compound; space group; theory; remark; total spin moment [μB/formula unit]
Ca3CoO; Pm-3m; r2SCAN+rVV10; "doubtful; another spin order may be lower"; 0.76
TaNb3Se2; P4mm; r²SCAN; -; 0.00
ScTe2; No. 205; GGA-PBE; -; 0.00
CaPt2Zn2; No. 139; GGA-PBEsol; -; 0.00
C2CaLi3; No. 2; r²SCAN; -; 0.00
AuRh2Ti3; No. 123; r²SCAN; -; 1.79
CdCsP; No. 129; r2SCAN+rVV10; -; 0.00
BaF5Ni; No. 71; r2SCAN+U; -; 0.00